Simulation summary

| Compound | Symmetry | Method | Remark | Result |
|---|---|---|---|---|
| CuPdSe$_{2}$ (copper palladium selenide) | Pmna, No. 53 | r2SCAN | - | bare plasma frequency ω$_{pl}$ 3.04 eV; Fermi-surface rms average of v$_{F}$ 5.07 ×10⁵ m/s; electrical resistivity times electron MFP 28.6 ×10⁻¹⁶ Ω m²; ħω_p,min 2.26 eV; largest principal value of ω$_{p}$ 3.73 eV; resistivity scaling figure of merit ρλ for the best axis 19.2 ×10⁻¹⁶ Ω m² |
| Zr$_{0.8}$Sr$_{0.2}$O$_{1.8}$/GaN gate stack | - | dielectric-dependent PBE0 | a learned potential made the glass | calculated insulator bandgap E$_{g}$ 5.825 eV |